DFT results

Calculations on the lanthanum tantalum nitride LaTaN3 [No. 8] (300 K) with r2SCAN yield a lattice thermal conductivity κL of 7.1 W m-1 K-1, a κL (isotopically pure) of 7.1 W m-1 K-1, a polycrystalline lattice thermal conductivity (100 nm grain size) of 4.7 W m-1 K-1, a lattice contribution to the thermal diffusivity of 3.1 mm²/s, a ρc_v of 2.30 MJ/(m³ K) and a heat-capacity-weighted relative anharmonic linewidth (% of phonon frequency) of 1.4.
Calculations on the strontium magnesium bismuth antimonide SrMg2BiSb [No. 156] (600 K) with r2SCAN+rVV10 yield a lattice thermal conductivity κL of 2.3 W m-1 K-1, a κL (isotopically pure) of 2.3 W m-1 K-1, a polycrystalline lattice thermal conductivity (100 nm grain size) of 1.8 W m-1 K-1, a lattice contribution to the thermal diffusivity of 1.7 mm²/s, a ρc_v of 1.33 MJ/(m³ K) and a heat-capacity-weighted relative anharmonic linewidth (% of phonon frequency) of 2.2.
With r2SCAN, we obtain for the silver cobalt sulfide AgCoS2 [No. 194] (300 K) a κL,a of 26 W m-1 K-1, a κL,b of 26 W m-1 K-1 and a c-axis phonon thermal conductivity kph of 16 W m-1 K-1.
With r2SCAN+rVV10, we obtain for the zinc manganese aluminum selenide ZnMnAl4Se8 [No. 81] (600 K) a κL,a of 3.1 W m-1 K-1, a κL,b of 3.1 W m-1 K-1 and a c-axis phonon thermal conductivity kph of 3.4 W m-1 K-1.
With r2SCAN, we obtain for gamma-MnS (300 K) a lattice thermal conductivity κL of 17 W m-1 K-1, a κL (isotopically pure) of 17 W m-1 K-1, a polycrystalline lattice thermal conductivity (100 nm grain size) of 7.2 W m-1 K-1, a lattice contribution to the thermal diffusivity of 9.5 mm²/s, a ρc_v of 1.76 MJ/(m³ K) and a heat-capacity-weighted relative anharmonic linewidth (% of phonon frequency) of 1.9.
Calculations on Gd5O4(SeO3)2Br3 [No. 12] (300 K) with r2SCAN yield a κL,a of 1.0 W m-1 K-1, a κL,b of 1.4 W m-1 K-1 and a c-axis phonon thermal conductivity kph of 0.58 W m-1 K-1.
Calculations on Sr3LaMnCrO8 [No. 38] (300 K) with r2SCAN+U yield a lattice thermal conductivity κL of 5.9 W m-1 K-1, a κL (isotopically pure) of 6.0 W m-1 K-1, a polycrystalline lattice thermal conductivity (100 nm grain size) of 3.8 W m-1 K-1, a lattice contribution to the thermal diffusivity of 2.3 mm²/s, a ρc_v of 2.57 MJ/(m³ K) and a heat-capacity-weighted relative anharmonic linewidth (% of phonon frequency) of 2.3.
Calculations on the iron rhodium fluoride FeRhF6 [No. 148] (300 K) with r2SCAN+U yield a κL,a of 12 W m-1 K-1, a κL,b of 12 W m-1 K-1 and a c-axis phonon thermal conductivity kph of 17 W m-1 K-1.
Calculations on Ag4Ni3Sb2O10 [No. 12] (600 K) with r2SCAN+U yield a κL,a of 4.9 W m-1 K-1, a κL,b of 4.6 W m-1 K-1 and a c-axis phonon thermal conductivity kph of 8.5 W m-1 K-1.
With r2SCAN, we obtain for Ba2RuO2Se2 [C2/m] (at 600 K) a lattice thermal conductivity κL of 2.2 W m-1 K-1, a κL (isotopically pure) of 2.2 W m-1 K-1, a polycrystalline lattice thermal conductivity (100 nm grain size) of 1.7 W m-1 K-1, a lattice contribution to the thermal diffusivity of 1.2 mm²/s, a ρc_v of 1.81 MJ/(m³ K) and a heat-capacity-weighted relative anharmonic linewidth (% of phonon frequency) of 3.6.
With r2SCAN, we obtain for SrGa2(P2O7)2 [No. 2] (300 K) a κL,a of 3.3 W m-1 K-1, a κL,b of 3.7 W m-1 K-1 and a c-axis phonon thermal conductivity kph of 2.5 W m-1 K-1.
With r2SCAN, we obtain for the calcium platinum iridium oxide CaPtIrO6 [No. 163] (300 K) a κL,a of 17 W m-1 K-1, a κL,b of 17 W m-1 K-1 and a c-axis phonon thermal conductivity kph of 4.4 W m-1 K-1.
Calculations on the strontium iron niobium oxide Sr4FeNbO8 [No. 65] (300 K) with r2SCAN+U yield a κL,a of 2.4 W m-1 K-1, a κL,b of 1.7 W m-1 K-1 and a c-axis phonon thermal conductivity kph of 2.5 W m-1 K-1.
With r2SCAN+rVV10, we obtain for Cs2MnTiSe4 [Fddd] (at 300 K) a lattice thermal conductivity κL of 0.64 W m-1 K-1, a κL (isotopically pure) of 0.65 W m-1 K-1, a polycrystalline lattice thermal conductivity (100 nm grain size) of 0.58 W m-1 K-1, a lattice contribution to the thermal diffusivity of 0.55 mm²/s, a ρc_v of 1.16 MJ/(m³ K) and a heat-capacity-weighted relative anharmonic linewidth (% of phonon frequency) of 3.5.
With r2SCAN, we obtain for Al3O3N [No. 166] (300 K) a lattice thermal conductivity κL of 42 W m-1 K-1, a κL (isotopically pure) of 42 W m-1 K-1, a polycrystalline lattice thermal conductivity (100 nm grain size) of 21 W m-1 K-1, a lattice contribution to the thermal diffusivity of 15 mm²/s, a ρc_v of 2.89 MJ/(m³ K) and a heat-capacity-weighted relative anharmonic linewidth (% of phonon frequency) of 0.64.
With r2SCAN, we obtain for NdZnSbO [No. 129] (600 K) a lattice thermal conductivity κL of 1.7 W m-1 K-1, a κL (isotopically pure) of 1.7 W m-1 K-1, a polycrystalline lattice thermal conductivity (100 nm grain size) of 1.4 W m-1 K-1, a lattice contribution to the thermal diffusivity of 0.88 mm²/s, a ρc_v of 1.94 MJ/(m³ K) and a heat-capacity-weighted relative anharmonic linewidth (% of phonon frequency) of 5.7.
Calculations on ZnSc2GeO6 [No. 146] (600 K) with r2SCAN yield a lattice thermal conductivity κL of 2.9 W m-1 K-1, a κL (isotopically pure) of 2.9 W m-1 K-1, a polycrystalline lattice thermal conductivity (100 nm grain size) of 2.5 W m-1 K-1, a lattice contribution to the thermal diffusivity of 0.83 mm²/s, a ρc_v of 3.55 MJ/(m³ K) and a heat-capacity-weighted relative anharmonic linewidth (% of phonon frequency) of 5.1.
Calculations on Na3GaS3 [P21/c] (at 300 K) with r2SCAN yield a κL,a of 0.72 W m-1 K-1, a κL,b of 0.77 W m-1 K-1 and a c-axis phonon thermal conductivity kph of 0.72 W m-1 K-1.
With r2SCAN+U, we obtain for inverse spinel NiMn2O4 [No. 74] (300 K) a lattice thermal conductivity κL of 20 W m-1 K-1, a κL (isotopically pure) of 20 W m-1 K-1, a polycrystalline lattice thermal conductivity (100 nm grain size) of 10 W m-1 K-1, a lattice contribution to the thermal diffusivity of 6.6 mm²/s, a ρc_v of 2.99 MJ/(m³ K) and a heat-capacity-weighted relative anharmonic linewidth (% of phonon frequency) of 0.93.
Calculations on thoreaulite (SnTa2O6) (600 K) with r2SCAN yield a lattice thermal conductivity κL of 2.0 W m-1 K-1, a κL (isotopically pure) of 2.0 W m-1 K-1, a polycrystalline lattice thermal conductivity (100 nm grain size) of 1.8 W m-1 K-1, a lattice contribution to the thermal diffusivity of 0.67 mm²/s, a ρc_v of 2.96 MJ/(m³ K) and a heat-capacity-weighted relative anharmonic linewidth (% of phonon frequency) of 7.7.
With r2SCAN, we obtain for the tantalum ruthenium arsenide TaRuAs [No. 216] (300 K) a lattice thermal conductivity κL of 27 W m-1 K-1, a κL (isotopically pure) of 28 W m-1 K-1, a polycrystalline lattice thermal conductivity (100 nm grain size) of 15 W m-1 K-1, a lattice contribution to the thermal diffusivity of 12 mm²/s, a ρc_v of 2.22 MJ/(m³ K) and a heat-capacity-weighted relative anharmonic linewidth (% of phonon frequency) of 0.35.
Calculations on CuBeGaSe3 [Cm] (at 600 K) with r2SCAN yield a lattice thermal conductivity κL of 4.7 W m-1 K-1, a κL (isotopically pure) of 4.7 W m-1 K-1, a polycrystalline lattice thermal conductivity (100 nm grain size) of 2.6 W m-1 K-1, a lattice contribution to the thermal diffusivity of 2.3 mm²/s, a ρc_v of 2.00 MJ/(m³ K) and a heat-capacity-weighted relative anharmonic linewidth (% of phonon frequency) of 3.3.
Calculations on the calcium tin telluride Ca4SnTe5 [No. 139] (300 K) with r2SCAN+rVV10 yield a lattice thermal conductivity κL of 3.7 W m-1 K-1, a κL (isotopically pure) of 3.8 W m-1 K-1, a polycrystalline lattice thermal conductivity (100 nm grain size) of 2.8 W m-1 K-1, a lattice contribution to the thermal diffusivity of 3.0 mm²/s, a ρc_v of 1.25 MJ/(m³ K) and a heat-capacity-weighted relative anharmonic linewidth (% of phonon frequency) of 2.1.
With r2SCAN, we obtain for KPr(SO4)2 [No. 2] (600 K) a κL,a of 0.90 W m-1 K-1, a κL,b of 0.91 W m-1 K-1 and a c-axis phonon thermal conductivity kph of 0.77 W m-1 K-1.
Calculations on MgZnSi2O6 [No. 15] (600 K) with r2SCAN yield a lattice thermal conductivity κL of 3.7 W m-1 K-1, a κL (isotopically pure) of 3.8 W m-1 K-1, a polycrystalline lattice thermal conductivity (100 nm grain size) of 3.2 W m-1 K-1, a lattice contribution to the thermal diffusivity of 1.1 mm²/s, a ρc_v of 3.32 MJ/(m³ K) and a heat-capacity-weighted relative anharmonic linewidth (% of phonon frequency) of 3.6.
Calculations on La2MnCuAs2O2 [No. 115] (300 K) with r2SCAN (remark: metallic, and in good metals electrons carry most of the heat; the lattice part leaves out scattering by electrons, so may be too high) yield a lattice thermal conductivity κL of 6.1 W m-1 K-1, a κL (isotopically pure) of 6.1 W m-1 K-1, a polycrystalline lattice thermal conductivity (100 nm grain size) of 4.2 W m-1 K-1, a lattice contribution to the thermal diffusivity of 3.0 mm²/s, a ρc_v of 2.02 MJ/(m³ K) and a heat-capacity-weighted relative anharmonic linewidth (% of phonon frequency) of 1.9.
Calculations on BaSe2S [No. 113] (300 K) with r2SCAN+rVV10 yield a κL,a of 1.4 W m-1 K-1, a κL,b of 1.4 W m-1 K-1 and a c-axis phonon thermal conductivity kph of 1.3 W m-1 K-1.
Calculations on orthorhombic V2O5 [No. 59] (300 K) with r2SCAN+rVV10 yield a lattice thermal conductivity κL of 7.1 W m-1 K-1, a κL (isotopically pure) of 7.1 W m-1 K-1, a polycrystalline lattice thermal conductivity (100 nm grain size) of 5.3 W m-1 K-1, a lattice contribution to the thermal diffusivity of 3.0 mm²/s, a ρc_v of 2.39 MJ/(m³ K) and a heat-capacity-weighted relative anharmonic linewidth (% of phonon frequency) of 2.4. When it is measured, the thermal conductivity is 4.4 W/(m K) (298 K).
Calculations on Sr3Ga4O9 [P-1] (at 600 K) with r2SCAN yield a κL,a of 1.2 W m-1 K-1, a κL,b of 1.4 W m-1 K-1 and a c-axis phonon thermal conductivity kph of 1.4 W m-1 K-1.
Calculations on alpha-Zn3V2O8 (300 K) with r2SCAN yield a κL,a of 3.1 W m-1 K-1, a κL,b of 3.0 W m-1 K-1 and a c-axis phonon thermal conductivity kph of 3.8 W m-1 K-1.
With r2SCAN+U, we obtain for BaMn3(PO4)3 [No. 74] (600 K) a κL,a of 1.8 W m-1 K-1, a κL,b of 1.5 W m-1 K-1 and a c-axis phonon thermal conductivity kph of 2.1 W m-1 K-1.
Calculations on the calcium aluminum tantalum oxide Ca2AlTaO6 [No. 14] (600 K) with r2SCAN yield a κL,a of 3.6 W m-1 K-1, a κL,b of 3.4 W m-1 K-1 and a c-axis phonon thermal conductivity kph of 3.5 W m-1 K-1.